formula & symmetry & theory & remark & result \\
\hline
orthorhombic ZnScAlO$_4$ & Imma, #74 & PBEsol & - & unit cell volume 296.6 Å³; number of formula units Z 4; volume per atom 10.59 Å³ \\
monoclinic HfSi$_3$Ge$_3$C$_7$ & Cm, #8 & PBEsol & - & unit cell volume 328.0 Å³; number of formula units Z 2 \\
Y3ZnAl2 & P4/mmm & AM05 & - & unit cell volume 134.5 Å³; number of atoms in the cell 6; volume per atom 22.41 Å³ \\
orthorhombic Ti$_4$Be$_5$Si$_3$ & Amm2, #38 & r2SCAN & - & unit cell volume 281.3 Å³; number of atoms in the cell 24 \\
hexagonal Hf$_2$N$_2$S & P6$_3$/mmc, #194 & r2SCAN & - & unit cell volume (10 atoms) 141.8 Å³ \\
tetragonal LaNi$_2$P$_2$ & I4/mmm, #139 & r2SCAN & - & unit cell volume (Z = 2) 160.2 Å³ \\
tetragonal BeAl$_2$SiO$_6$ & P4$_2$/nmc, #137 & r2SCAN & - & unit cell volume 339.6 Å³; number of atoms in the cell 40 \\
VCu & Pbcm & PBEsol & - & unit cell volume 877.0 Å³; number of formula units Z 36; volume per atom 12.18 Å³ \\
triclinic KHg$_2$PdF$_8$ & P$\bar{1}$, #2 & r2SCAN & - & unit cell volume (12 atoms) 185.9 Å³ \\
α′-NaV$_2$O$_5$ & - & r2SCAN & - & unit cell volume (16 atoms) 194.8 Å³; volume per atom 12.17 Å³ \\
triclinic InAl$_2$Ga$_2$Sb$_5$ & P1, #1 & HSE06 & - & unit cell volume 604.4 Å³; number of formula units Z 2 \\
tetragonal Y$_2$Si$_3$O$_3$N$_4$ & P$\bar{4}$2$_1$m, #113 & PBEsol & - & unit cell volume 280.3 Å³; number of atoms in the cell 24 \\
tetragonal NaO$_3$ & I4/mcm, #140 & SevenNet-l3i5 (machine-learned potential) & - & unit cell volume 409.0 Å³; number of formula units Z 8 \\
hexagonal ZrTi$_6$Sn$_4$ & P6$_3$/mmc, #194 & r2SCAN+rVV10 & - & unit cell volume 426.1 Å³; number of atoms in the cell 22 \\
monoclinic In$_3$GaN$_4$ & Pm, #6 & PBEsol & - & unit cell volume 115.1 Å³; number of formula units Z 1 \\
YB & P4/mmm & r2SCAN & - & unit cell volume 296.0 Å³; number of atoms in the cell 16 \\
monoclinic ZrHf$_2$CN$_2$ & C2, #5 & PBE & - & unit cell volume (Z = 4) 292.4 Å³ \\
hexagonal NbB$_2$ & - & r2SCAN & - & unit cell volume (Z = 1) 27.72 Å³; volume per atom 9.240 Å³ \\
CaHfO2F2 & R3m & SevenNet-0 (machine-learned potential) & - & unit cell volume (hexagonal axes) 224.5 Å³; number of atoms in the cell 18 \\
CrB-type HfAl & - & r2SCAN & - & unit cell volume (8 atoms) 149.6 Å³ \\
monoclinic Ge$_7$Si$_5$ & Cm, #8 & GFN1-xTB (tight binding) & - & unit cell volume (Z = 2) 560.0 Å³ \\
orthorhombic TiC$_2$O$_6$ & C222, #21 & PBE & - & unit cell volume (18 atoms) 209.0 Å³; volume per atom 11.61 Å³ \\
triclinic CrSnSeO$_4$ & P1, #1 & r2SCAN+U+rVV10 & - & unit cell volume 1043 Å³; number of formula units Z 11 \\
tetragonal CuPtCd$_4$ & P4/mmm, #123 & LDA & - & unit cell volume 118.7 Å³; number of atoms in the cell 6; volume per atom 19.78 Å³ \\
CuZn & Pmmn & vdW-DF-cx & - & unit cell volume 49.42 Å³; number of atoms in the cell 4 \\
hexagonal CrBSe$_3$ & P6$_3$/m, #176 & PBE & - & unit cell volume (Z = 2) 200.3 Å³ \\
Sc2CoSi & Amm2 & r2SCAN & - & unit cell volume 139.2 Å³; number of atoms in the cell 8; volume per atom 17.40 Å³ \\
chalcopyrite MgGeP$_2$ & - & PBEsol & - & unit cell volume (Z = 4) 350.7 Å³; volume per atom 21.92 Å³ \\
orthorhombic NbMo$_3$Se$_8$ & Pmm2, #25 & GFN1-xTB (tight binding) & doubtful: it relaxed to a cell whose proportions differ from the given one's by over 8% & unit cell volume 230.8 Å³; number of atoms in the cell 12 \\
cubic Ca$_3$SbN & Pm$\bar{3}$m, #221 & PBE & - & unit cell volume (5 atoms) 116.4 Å³ \\
monoclinic ZnCr$_2$O$_7$ & P2$_1$, #4 & r2SCAN & - & unit cell volume (Z = 2) 325.2 Å³ \\
ZrSiS & P4/nmm & PBE & - & unit cell volume (6 atoms) 103.0 Å³ \\